First-principles data

| Formula | Theory | Remark | Result | experimental value |
|---|---|---|---|---|
| CdZnTe<sub>2</sub>(100) (P-4m2) [zincblende (110)]/SrTiO<sub>3</sub>(110) (Pm-3m) heterointerface | r2SCAN+rVV10 with HSE06 band edges | - | VBO (CdZnTe<sub>2</sub> relative to SrTiO<sub>3</sub>) 2.37 eV; CBO (CdZnTe<sub>2</sub> relative to SrTiO<sub>3</sub>) 0.561 eV | - |
| KZnF<sub>3</sub>(110) (Pm-3m)/RbLuS<sub>2</sub>(10-14) (R-3m) heterointerface | r2SCAN+rVV10 with HSE06 band edges | - | VBO (KZnF<sub>3</sub> relative to RbLuS<sub>2</sub>) -4.21 eV; CBO (KZnF<sub>3</sub> relative to RbLuS<sub>2</sub>) -1.07 eV | - |
| LiBr(100) (Fm-3m)/Cu<sub>2</sub>ZnSnS<sub>4</sub>(001) (I-4) heterointerface, fit 2 | r2SCAN+rVV10 with HSE06 band edges | - | VBO (LiBr relative to Cu<sub>2</sub>ZnSnS<sub>4</sub>) -2.39 eV; CBO (LiBr relative to Cu<sub>2</sub>ZnSnS<sub>4</sub>) 2.41 eV | - |
| HfZrO<sub>4</sub>(001) (P-1) [baddeleyite (001)]/BiVO<sub>4</sub>(010) (C2/c) heterointerface | r2SCAN+rVV10 with HSE06 band edges | - | VBO (HfZrO<sub>4</sub> relative to BiVO<sub>4</sub>) -0.581 eV; CBO (HfZrO<sub>4</sub> relative to BiVO<sub>4</sub>) 1.65 eV | - |
| AgScO<sub>2</sub>(0001) (R-3m)/Ga<sub>2</sub>O<sub>3</sub>(100) (C2/m) heterointerface | r2SCAN+rVV10 with HSE06 band edges | - | VBO (AgScO<sub>2</sub> relative to Ga<sub>2</sub>O<sub>3</sub>) 3.22 eV; CBO (AgScO<sub>2</sub> relative to Ga<sub>2</sub>O<sub>3</sub>) 2.57 eV | - |
| SrO(100) (Fm-3m)/AlInP<sub>2</sub>(001) (P-4m2) [zincblende (100)] heterointerface | r2SCAN+rVV10 with HSE06 band edges | - | VBO (SrO relative to AlInP<sub>2</sub>) -1.80 eV; CBO (SrO relative to AlInP<sub>2</sub>) 0.787 eV | - |
| CsCl(110) (Pm-3m)/Bi<sub>2</sub>O<sub>2</sub>Te(103) (I4/mmm) heterointerface | r2SCAN+rVV10 with HSE06 band edges | - | VBO (CsCl relative to Bi<sub>2</sub>O<sub>2</sub>Te) -2.76 eV; CBO (CsCl relative to Bi<sub>2</sub>O<sub>2</sub>Te) 3.62 eV | - |
| TiO<sub>2</sub>(100) (P4<sub>2</sub>/mnm)/GdTaO<sub>4</sub>(010) (P2/c) heterointerface | r2SCAN+rVV10 with HSE06 band edges | 4f levels left out | VBO (TiO<sub>2</sub> relative to GdTaO<sub>4</sub>) 0.50 eV; CBO (TiO<sub>2</sub> relative to GdTaO<sub>4</sub>) -1.73 eV | - |
| MgAl<sub>2</sub>O<sub>4</sub>(111) (Fd-3m)/GdTaO<sub>4</sub>(001) (P2/c) heterointerface | r2SCAN+rVV10 with HSE06 band edges | 4f levels left out | VBO (MgAl<sub>2</sub>O<sub>4</sub> relative to GdTaO<sub>4</sub>) 0.69 eV; CBO (MgAl<sub>2</sub>O<sub>4</sub> relative to GdTaO<sub>4</sub>) 2.36 eV | - |
| InSe(0001) (R3m)/KCuO<sub>2</sub>(010) (Cmcm) heterointerface | r2SCAN+rVV10 with HSE06 band edges | - | VBO (InSe relative to KCuO<sub>2</sub>) -0.25 eV; CBO (InSe relative to KCuO<sub>2</sub>) -2.07 eV | - |
| hexagonal Si3N4(0001) on RbLaS2(0001), lattice match 2 | r2SCAN+rVV10 with HSE06 band edges | - | VBO (Si<sub>3</sub>N<sub>4</sub> relative to RbLaS<sub>2</sub>) -2.07 eV; CBO (Si<sub>3</sub>N<sub>4</sub> relative to RbLaS<sub>2</sub>) 0.293 eV | - |
| InGaSb<sub>2</sub>(001) (P-4m2) [zincblende (100)]/GaO<sub>2</sub>H(100) (Pnma) heterointerface | r2SCAN+rVV10 with HSE06 band edges | - | VBO (InGaSb<sub>2</sub> relative to GaO<sub>2</sub>H) 4.33 eV; CBO (InGaSb<sub>2</sub> relative to GaO<sub>2</sub>H) -1.08 eV | - |
| AlInAs<sub>2</sub>(100) (P-4m2) [zincblende (110)]/LiAlGe(110) (F-43m) heterointerface | r2SCAN+rVV10 with HSE06 band edges | - | VBO (AlInAs<sub>2</sub> relative to LiAlGe) -1.08 eV; CBO (AlInAs<sub>2</sub> relative to LiAlGe) -0.01 eV | - |
| C2/c SrGeO3(11-1) on Cmc21 K2S3(010) | r2SCAN+rVV10 with HSE06 band edges | - | VBO (SrGeO<sub>3</sub> relative to K<sub>2</sub>S<sub>3</sub>) -2.76 eV; CBO (SrGeO<sub>3</sub> relative to K<sub>2</sub>S<sub>3</sub>) 0.139 eV | - |
| ZrSe3(001) on Ag2BaSnSe4(100) | r2SCAN+rVV10 with HSE06 band edges | - | VBO (ZrSe<sub>3</sub> relative to Ag<sub>2</sub>BaSnSe<sub>4</sub>) -0.83 eV; CBO (ZrSe<sub>3</sub> relative to Ag<sub>2</sub>BaSnSe<sub>4</sub>) -0.76 eV | - |
| BaS(100) (Fm-3m)/LiF(100) (Fm-3m) heterointerface | r2SCAN+rVV10 with HSE06 band edges | - | VBO (BaS relative to LiF) 4.70 eV; CBO (BaS relative to LiF) -4.08 eV | - |
| SrTa<sub>4</sub>O<sub>11</sub>(10-12) (P6<sub>3</sub>22)/LaLuO<sub>3</sub>(001) (Pnma) heterointerface | r2SCAN+rVV10 with HSE06 band edges | - | VBO (SrTa<sub>4</sub>O<sub>11</sub> relative to LaLuO<sub>3</sub>) -0.10 eV; CBO (SrTa<sub>4</sub>O<sub>11</sub> relative to LaLuO<sub>3</sub>) -1.74 eV | - |
| Pa-3 SrN2O6(100) on I-42d CaGeN2(001) | r2SCAN+rVV10 with HSE06 band edges | - | VBO (SrN<sub>2</sub>O<sub>6</sub> relative to CaGeN<sub>2</sub>) -3.74 eV; CBO (SrN<sub>2</sub>O<sub>6</sub> relative to CaGeN<sub>2</sub>) -1.97 eV | - |
| R-3 Ba2BiSbO6(11-20) on F-43m TiPtGe(110) | r2SCAN+rVV10 with HSE06 band edges | - | VBO (Ba<sub>2</sub>BiSbO<sub>6</sub> relative to TiPtGe) -1.28 eV | - |
| HfO<sub>2</sub>(100) (Pca2<sub>1</sub>)/Rb<sub>2</sub>TeCl<sub>6</sub>(100) (Fm-3m) heterointerface | r2SCAN+rVV10 with HSE06 band edges | - | VBO (HfO<sub>2</sub> relative to Rb<sub>2</sub>TeCl<sub>6</sub>) -0.85 eV; CBO (HfO<sub>2</sub> relative to Rb<sub>2</sub>TeCl<sub>6</sub>) 2.12 eV | - |
| LaAsTe(100) (Pnma)/CuGaSe<sub>2</sub>(110) (I-42d) heterointerface | r2SCAN+rVV10 with HSE06 band edges | - | VBO (LaAsTe relative to CuGaSe<sub>2</sub>) 0.96 eV; CBO (LaAsTe relative to CuGaSe<sub>2</sub>) 0.05 eV | - |
| CuInSe<sub>2</sub>(110) (I-42d)/CdS(110) (F-43m) heterointerface | r2SCAN+rVV10 with dielectric-dependent hybrid r2SCAN band edges | - | VBO (CuInSe<sub>2</sub> relative to CdS) 1.44 eV | the interface of CdS with CuInSe2: valence band offset = 0.8 eV (CuInSe2's edge is the higher, film, Cu-poor polycrystalline CuInSe2, chemical-bath CdS, S/Se intermixed interface, photoelectron spectroscopy) |
| CaS(100) (Fm-3m)/Cs<sub>2</sub>Se<sub>3</sub>(010) (Cmc2<sub>1</sub>) heterointerface | r2SCAN+rVV10 with HSE06 band edges | - | VBO (CaS relative to Cs<sub>2</sub>Se<sub>3</sub>) -0.687 eV; CBO (CaS relative to Cs<sub>2</sub>Se<sub>3</sub>) 1.07 eV | - |
| Gd<sub>3</sub>BiO<sub>3</sub>(20-1) (C2/m)/BaSnO<sub>3</sub>(100) (Pm-3m) heterointerface, fit 3 | r2SCAN+rVV10 with HSE06 band edges | 4f levels left out | VBO (Gd<sub>3</sub>BiO<sub>3</sub> relative to BaSnO<sub>3</sub>) 3.97 eV; CBO (Gd<sub>3</sub>BiO<sub>3</sub> relative to BaSnO<sub>3</sub>) 2.01 eV | - |